Calculated properties

Q: What does DFT-PBEsol give for EuVNiAs2 (I-4m2, no. 119) (remark: another spin order may be lower)?
A: The net magnetic moment is 8.00 μB/formula unit.

Q: What does BEEF-vdW give for BaTiMnAs2O (Pmmm, no. 47) (remark: another spin order may be lower)?
A: The total magnetic moment is 3.18 μB/formula unit.

Q: What does r²SCAN+rVV10 give for barite-type KClO4?
A: The M_tot is 0.00 μB per formula unit.

Q: What does DFT (LDA) give for MnGa2S4 (R3m, no. 160) (remark: another spin order may be lower)?
A: The magnetic moment is 4.40 μB per formula unit.